Calculated properties

r2SCAN predicts that Nb₂Fe₃Ir [P6₃/mmc] has an orbital-resolved DOS at E_F for Nb 4d (eV⁻¹ per Nb atom) of 1.22, an orbital-resolved DOS at E_F for Fe 3d (eV⁻¹ per Fe atom) of 0.57 and an orbital-resolved DOS at E_F for Ir 5d (eV⁻¹ per Ir atom) of 0.52.

r2SCAN gives In5Bi [C2/m] an orbital-resolved DOS at E_F for In 5s (eV⁻¹ per In atom) of 0.10, an orbital-resolved DOS at E_F for In 5p (eV⁻¹ per In atom) of 0.35, an orbital-resolved DOS at E_F for Bi 6s (eV⁻¹ per Bi atom) of 0.034 and an orbital-resolved DOS at E_F for Bi 6p (eV⁻¹ per Bi atom) of 0.58.